First-principles data

DFT-r2SCAN gives BaSe3 (barium selenide) (P-421m) a modulus of elasticity in shear of 20 GPa and a Young's modulus (Y) of 51 GPa. r2SCAN+rVV10 gives Ibam Ba2ZnSb2(110) on R-3m Bi2Se3(0001) a separation work of 0.445 J/m^2, a minimum interfacial distance of 3.20 angstrom and an interface dipole of -2.02 eV. DFT-r2SCAN gives Sr2PdSe (strontium palladium selenide) (I41/amd) a crystal density of 4.92 g/cm³, an E_compound − E_competing phases of 137 meV/atom and an atomisation energy per atom of 3.91 eV per atom. DFT-r2SCAN gives HfFeIrGa (F-43m) (at 600 K) a median mean free path of heat carriers of 17 nm, a median group velocity of heat-carrying phonons of 2.3 km s⁻¹ and a median lifetime of heat-carrying phonons of 6.4 ps. r2SCAN+rVV10 predicts that CoBi3 (P-3) (remark: the magnetic order is undecided) has a max. atomic moment of 1.86 μ_B, a saturation magnetisation μ_0M_s of 0.17 T, an absolute DOS spin polarization at E_F of 27 % and an energy gain of the FM state over the most stable alternative spin configuration of 0.0 meV per magnetic atom. DFT-HSE06 predicts that Cu2SnS3 (copper tin sulfide) (Imm2) has a lowest q = 0 optical phonon frequency ν_opt (minus sign if imaginary) of 65.06 cm-1. r2SCAN+rVV10 predicts that Fd-3m C(110) covered by I-42d CuBSe2(110) has a minimum interfacial distance of 1.64 angstrom. DFT-r2SCAN predicts that intermetallic MgCu2In2 (Pmmn) has a V/N of 18.4 Å³ per atom.